DFT results

We ran HSE06 with spin–orbit coupling on electron transport in Ca3MoO6 [P2_1/c] and found that its maximum power factor divided by relaxation time at 300 K with a Seebeck coefficient magnitude of at least 100 μV/K is 13 ×10¹⁰ W/(m K² s).
We ran r2SCAN on a (131)-oriented Sc6PTe3Se2 surface [C2/m] (top layer Sc, then Sc4PTe3Se2) and found that its surface energy σ is 0.55 J/m².
We ran r²SCAN with spin–orbit coupling on electron transport in RbErS2 [R-3m] and found that its peak relaxation-time-normalized power factor at 300 K is 12 ×10¹⁰ W/(m K² s), its peak relaxation-time-normalized power factor at 600 K is 33 ×10¹⁰ W/(m K² s) and its peak relaxation-time-normalized power factor at 900 K is 60 ×10¹⁰ W/(m K² s).
When a H_i center in calcium metavanadate [C2/m] is calculated with r²SCAN with HSE06 band edges, the ZPL for capture of a valence-band hole (initial charge state 0) is 2.98 eV, the lattice reorganization energy λ (h⁺ capture, initial q = 0) is 0.73 eV, the average phonon energy for hole capture in charge state 0 is 123 meV, the S (Huang–Rhys, lower bound) for h⁺ capture at q = 0 is 5.9, the classical nonradiative hole-trapping barrier (defect charge 0 before capture) is 1.75 eV and the vertical emission energy for radiative hole capture by the 0 state is 2.25 eV.
When C5H14AsF3O2P2 [P-1] is calculated with r²SCAN+rVV10, the mean Bader charge on carbon atoms is -0.90 e, the mean Bader charge on hydrogen atoms is 0.09 e, the mean Bader charge on arsenic atoms is 2.05 e, the mean Bader charge on phosphorus atoms is 3.21 e, the mean Bader charge on oxygen atoms is -1.51 e and the mean Bader charge on fluorine atoms is -0.72 e.
When Sn vacancy in cubic BaSnO3 [Pm-3m] (in the growth that favours it most) is calculated with r²SCAN with HSE06 band edges, the E_f(q = +4, E_F = E_VBM) is 3.00 eV, the E_f(q = +3, E_F = E_VBM) is 3.56 eV, the E_f(q = +1, E_F = E_VBM) is 5.28 eV, the E_f(q = 0, E_F = E_VBM) is 6.59 eV, the E_f(q = -1, E_F = E_VBM) is 8.09 eV and the E_f(q = -2, E_F = E_VBM) is 9.69 eV.
When Sc2Ti2O7 [C2/m] (gap: HSE06, wavelength: 589, thickness: 500) is calculated with r²SCAN with independent particles and HSE06's gap, at long wavelengths, the n(0) (IPA) is 1.99 and the Δn(ω→0) in the IPA is 0.066.
When Sr3Pt5In6 [Pmmn] is calculated with r2SCAN, the ⟨V_Bader⟩(Sr) is 18.2 Å³, the ⟨V_Bader⟩(Pt) is 27.4 Å³ and the ⟨V_Bader⟩(In) is 20.6 Å³.
When SnSc4S7 [P-3m1] is calculated with r²SCAN+rVV10, the cell volume per atom is 21.8 A^3/atom.
We ran HSE06 on CaLa2MnO6 [R-3] and found that its computed band gap is 4.22 eV.
We ran r2SCAN on Ba2B10O17 [P-1] and found that its hole effective mass at 15 degrees from the direction perpendicular to the bc plane is 5.5 m₀, its hole effective mass m_h* at 10° from [001] is 8.2 m₀ and its hole mass along an axis tilted 22° from [11−1] is 12 m₀.
We ran r²SCAN+rVV10 on Hf6N5 [C2/m] and found that its magnetization M is 0.00 μB/atom.
We ran r2SCAN on the 119Sn Mössbauer resonance in TaNbSn [I4mm] and found that its tin isomer shift referenced to SnO2 or CaSnO3 is 1.52 mm/s, its QS(Sn) is 0.51 mm/s, its zz component of the Sn electric-field-gradient tensor in its principal axis system is -6.15 ×10²¹ V/m² and its asymmetry parameter of the electric field gradient at Sn is 0.00.
We ran r²SCAN+U with independent particles and HSE06's gap, where absorption reaches 1 per μm on ilmenite nickel titanate [R-3] (on the r2SCAN+U structure) and found that its computed E_g,opt is 4.30 eV.
When Mg2Pd3Au3 [Pmm2] (1 + 1 superlattice) is calculated with PBEsol, the cell volume per atom is 15.9 A^3/atom.
When CoRu7 [P-6m2] is calculated with r2SCAN, the sum of the elastic compliance constants s11 and s12 at 0 K is 1.60 1/TPa, the elastic compliance constant s13 at T = 0 K is -0.46 1/TPa and the elastic compliance constant s33 at T = 0 K is 1.90 1/TPa.